crystal & space group & theory & result \\
\hline
tetragonal LaRhN & P42/mmc, tetragonal & r2SCAN & La 5d orbital occupancy per atom 1.7; centre of gravity of the occupied La 5d states with respect to the Fermi energy -2.93 eV; La 4f orbital occupancy per atom 0.2; centre of gravity of the occupied La 4f states with respect to the Fermi energy -2.26 eV; Rh 4d orbital occupancy per atom 7.9; centre of gravity of the occupied Rh 4d states with respect to the Fermi energy -2.71 eV \\
monoclinic TlCdO(PO4) & C2/c, monoclinic & r2SCAN & Tl 6s orbital occupancy per atom 0.8; mean energy of the filled thallium 6s states measured from the valence band edge -5.52 eV; Tl 6p orbital occupancy per atom 0.7; mean energy of the filled thallium 6p states measured from the valence band edge -4.10 eV; Cd 4d orbital occupancy per atom 9.9; mean energy of the filled cadmium 4d states measured from the valence band edge -6.74 eV \\
monoclinic Na2TlGdI6 & C2, monoclinic & r²SCAN+rVV10 & Tl 6s orbital occupancy per atom 2.0; mean energy of the filled thallium 6s states measured from the valence band edge -3.66 eV; Tl 6p orbital occupancy per atom 0.9; Gd 5d orbital occupancy per atom 1.8; Gd 4f orbital occupancy per atom 7.1; mean energy of the filled gadolinium 4f states measured from the valence band edge -4.64 eV \\
Ba2Pd2In & C2/c & r2SCAN & Ba 5p orbital occupancy per atom 6.0; centre of gravity of the occupied Ba 5p states with respect to the Fermi energy -13.96 eV; Pd 4d orbital occupancy per atom 9.5; centre of gravity of the occupied Pd 4d states with respect to the Fermi energy -2.76 eV; In 5s orbital occupancy per atom 1.5; centre of gravity of the occupied In 5s states with respect to the Fermi energy -5.41 eV \\
tetragonal La4O4BrCl3 & P4mm, tetragonal & r2SCAN & La 5d orbital occupancy per atom 1.2; mean energy of the filled lanthanum 5d states measured from the valence band edge -1.87 eV; La 4f orbital occupancy per atom 0.2; mean energy of the filled lanthanum 4f states measured from the valence band edge -0.96 eV; O 2p orbital occupancy per atom 4.7; mean energy of the filled oxygen 2p states measured from the valence band edge -1.15 eV \\
triclinic C17H15BrO3S & P-1, triclinic & r²SCAN+rVV10 & S 3p orbital occupancy per atom 1.7; mean energy of the filled sulfur 3p states measured from the valence band edge -7.48 eV; Br 4p orbital occupancy per atom 5.0; mean energy of the filled bromine 4p states measured from the valence band edge -2.48 eV \\
Cu3Ti2Nb2O12 & C2/m & r²SCAN+U & O 2p orbital occupancy per atom 5.0; mean energy of the filled oxygen 2p states measured from the valence band edge -2.81 eV \\
monoclinic La6InTe5 & C2/m, monoclinic & r²SCAN+rVV10 & In 5p orbital occupancy per atom 2.3; centre of gravity of the occupied In 5p states with respect to the Fermi energy -0.92 eV; Te 5s orbital occupancy per atom 1.6; centre of gravity of the occupied Te 5s states with respect to the Fermi energy -12.12 eV; Te 5p orbital occupancy per atom 4.4; centre of gravity of the occupied Te 5p states with respect to the Fermi energy -3.86 eV \\